DFT results

Compound; Symmetry; Theory; Result
Rb2Co(SeO4)2·6H2O; P2_1/c; r²SCAN+U; "shear modulus 9.1 GPa; Young's modulus 24.5 GPa; Poisson ratio 0.34; density 2.87 g/cm³; hydrostatic bulk modulus 25.8 GPa; universal anisotropy index 0.77"
Rh2SrGeP; I4mm; r²SCAN; "shear modulus 43.2 GPa; Young's modulus 109 GPa; Poisson ratio 0.26; density 6.89 g/cm³; hydrostatic bulk modulus 63.2 GPa; universal anisotropy index 2.2"
SnInF6; Fm-3m; r²SCAN; "shear modulus 32.4 GPa; Young's modulus 86.4 GPa; Poisson ratio 0.33; density 3.90 g/cm³; hydrostatic bulk modulus 86.9 GPa; universal anisotropy index 8.1"
AlCu2Ca; R-3m; r²SCAN; "shear modulus 34.7 GPa; Young's modulus 87.9 GPa; Poisson ratio 0.27; density 4.18 g/cm³; hydrostatic bulk modulus 58.3 GPa; universal anisotropy index 2.2"
BaAg2AlS4; I222; r²SCAN; "shear modulus 22.2 GPa; Young's modulus 58.4 GPa; Poisson ratio 0.32; density 4.60 g/cm³; hydrostatic bulk modulus 50.5 GPa; universal anisotropy index 0.35"
KLaP4O12 (potassium lanthanum tetraphosphate); P2_1; r²SCAN; "shear modulus 32.1 GPa; Young's modulus 77.3 GPa; Poisson ratio 0.21; density 3.22 g/cm³; hydrostatic bulk modulus 42.8 GPa; universal anisotropy index 0.42"
AuSrBaN; Cmcm; r²SCAN; "shear modulus 19 GPa; Young's modulus 50 GPa"
MnFeGa; Pnma; r²SCAN; "shear modulus 70.0 GPa; Young's modulus 177 GPa; Poisson ratio 0.26; density 7.57 g/cm³; hydrostatic bulk modulus 125 GPa; universal anisotropy index 0.63"